Within DFT (r2SCAN), tetragonal Ni2RhAl3 in P4/mmm is found to have a colour CIELAB (L*) of 71, a colour CIELAB (a*) of 3, a colour CIELAB (b*) of 4 and a colour CIELAB (C*) of 5.

rhombohedral NiPtTe2 in R3m was studied in r²SCAN+rVV10, where its colour CIELAB (L*) equals 82, its colour CIELAB (a*) equals 0.00, its colour CIELAB (b*) equals 13 and its colour CIELAB (C*) equals 13.

tetragonal Pd3CuBe2 in P4/mmm was studied in DFT (r2SCAN), where its colour CIELAB (L*) equals 81, its colour CIELAB (a*) equals 3, its colour CIELAB (b*) equals 3 and its colour CIELAB (C*) equals 4.

Within DFT (r2SCAN), monoclinic Ca5Ga2Ge5 in C2/m is found to have a colour CIELAB (L*) of 77, a colour CIELAB (a*) of 0.00, a colour CIELAB (b*) of 2 and a colour CIELAB (C*) of 2.

Within DFT (r2SCAN), digenite (Cu9S5) is found to have a colour CIELAB (L*) of 63, a colour CIELAB (a*) of -3, a colour CIELAB (b*) of 6 and a colour CIELAB (C*) of 6.

Within DFT (r2SCAN), trigonal Ni3Ga2Al in P-3m1 is found to have a colour CIELAB (L*) of 68, a colour CIELAB (a*) of -4, a colour CIELAB (b*) of -9 and a colour CIELAB (C*) of 10.

rhombohedral La3Ir2 in R-3c was studied in DFT (r2SCAN), where its colour CIELAB (L*) equals 72, its colour CIELAB (a*) equals -3, its colour CIELAB (b*) equals -4 and its colour CIELAB (C*) equals 5.

cubic AgAuZnGa in F-43m was studied in DFT (r2SCAN), where its colour CIELAB (L*) equals 88, its colour CIELAB (a*) equals 0.00, its colour CIELAB (b*) equals 1 and its colour CIELAB (C*) equals 1.